Computed values

crystal & space group & system & theory & remark & result \\
\hline
orthorhombic magnesium germanium nitride & Pna2$_{1}$ & Ge-on-N antisite defect, site 4a at 0.1 0.14 0.41 & r2SCAN with HSE06 band edges & further charges may be stable & N$_{unpaired}$ (q = +3) 0.00; N$_{unpaired}$ (q = +2) 1; N$_{unpaired}$ (q = 0) 1; N$_{unpaired}$ (q = -1) 0.00 \\
monoclinic AsB$_{3}$O$_{6}$ & C2 & - & DFT (r2SCAN) & - & effective mass m$_{n}$* for electrons 12° away from the c axis 0.84 m₀; conduction-band effective mass 12° off the bc-plane normal 1.5 m₀; electron effective mass along b 3.3 m₀ \\
hexagonal Pt$_{3}$U & - & neutral vacancy on the Pt sublattice, Pt-rich & DFT (r2SCAN) & - & defect formation energy (no ionic relaxation) 1.60 eV; Δμ$_{tot}$ -0.1 Bohr magnetons \\
monoclinic ordered Mg$_{0.8}$Hg$_{0.2}$O & P2$_{1}$/m & - & r2SCAN+rVV10 & - & net magnetic moment μ 0.0 μ_B/atom \\